DFT results

Co2 Ti1 Zr1 [P4/mmm] by r²SCAN -> Drude plasma energy ħΩ_p 4.47 eV, rms band velocity at the Fermi level 4.53 ×10⁵ m/s, bulk resistivity × electron mean free path 11.8 ×10⁻¹⁶ Ω m², plasma frequency along the direction where it is lowest 4.07 eV, plasma frequency along the direction where it is highest 4.65 eV, resistivity–mean free path product along the best axis 10.8 ×10⁻¹⁶ Ω m²
O5 Ta2 [Cm] by r²SCAN -> single-crystal elastic constant C44 69.8 GPa, single-crystal elastic constant C55 85.2 GPa, single-crystal elastic constant C66 63.4 GPa, single-crystal elastic constant C15 -28.7 GPa, single-crystal elastic constant C25 20.8 GPa, single-crystal elastic constant C35 -37.7 GPa
Br6 K3 Na2 Rb1 [C2/m] by r2SCAN+rVV10 -> average QTAIM charge of Rb 0.82 e, average QTAIM charge of K 0.83 e, average QTAIM charge of Na 0.89 e, average QTAIM charge of Br -0.85 e
Y4As2PSe [P2/m] by r²SCAN -> average interband contribution to Im(ε) in the 800–2500 nm range 0.53
GaV4S8 [F-43m] by r²SCAN -> modulus of rigidity (G) 51 GPa, modulus of elasticity 126 GPa
Co1 Fe1 Sc4 [P4/mmm] by r²SCAN -> σ_abs/V for a small spherical nanoparticle in water at λ = 400–700 nm 18 μm²/μm³, σ_abs/V for a small spherical nanoparticle in water at λ = 700–1350 nm 5.4 μm²/μm³
Mg3 Pt1 [P6₃/mmc] by r²SCAN -> single-crystal elastic constant C11 120 GPa, single-crystal elastic constant C12 68.7 GPa, single-crystal elastic constant C13 42.8 GPa, single-crystal elastic constant C33 141 GPa, single-crystal elastic constant C44 16.6 GPa
Ca3 Pb1 S4 [R3̄m] by optB86b-vdW -> net magnetization 0.00 μ_B/atom
Ba1 P3 [P2₁/c], at 600 K by r2SCAN+rVV10 -> percentage ratio of third-order to harmonic forces under classical thermal sampling 28, percentage contribution of four-phonon processes to the scattering of heat-carrying phonons 12, tunnelling contribution as a percentage of thermal conductivity 18
Hf1 O8 Zr3 [P1] by r²SCAN -> electric field gradient V_zz at Hf 10.1 ×10²¹ V/m², hafnium electric field gradient (EFG) asymmetry parameter 0.90, magnitude of the Hf quadrupole coupling constant 821 MHz, frequency of the uppermost Hf NQR line 161 MHz
Ba4 Pd3 Pt1 [Pmm2] by r²SCAN -> first-neighbor distance r(Pd–Pd) 2.83 Å, shortest Pd–Pt distance 2.88 Å, shortest Ba–Pd distance 3.28 Å, shortest Ba–Pt distance 3.29 Å
Ag2 Ba1 Ge1 S2 Se2 [C2] by r2SCAN+rVV10 -> electric field gradient V_zz at S 12.6 ×10²¹ V/m², sulfur electric field gradient (EFG) asymmetry parameter 0.66, magnitude of the S quadrupole coupling constant 21.2 MHz, frequency of the uppermost S NQR line 11.4 MHz